Computed values

[r²SCAN] germanium nitride (Ge3N4) (I4̄3d): vibrational entropy at 50 K = 3.5 J/(mol K), vibrational entropy at 100 K = 18.9 J/(mol K), vibrational entropy at 200 K = 60.9 J/(mol K), vibrational entropy at 298 K = 100.1 J/(mol K), vibrational entropy at 600 K = 195.3 J/(mol K), vibrational entropy at 1000 K = 277.2 J/(mol K); vs measured: Ge3N4 (phase not stated): standard entropy = 155 J/(mol K)
[r2SCAN+rVV10] scandium(III) selenide (Sc2Se3) (P2₁/m): vibrational entropy at 50 K = 16.5 J/(mol K), vibrational entropy at 100 K = 56.0 J/(mol K), vibrational entropy at 200 K = 122.5 J/(mol K), vibrational entropy at 298 K = 167.5 J/(mol K), vibrational entropy at 600 K = 252.0 J/(mol K), vibrational entropy at 1000 K = 315.0 J/(mol K)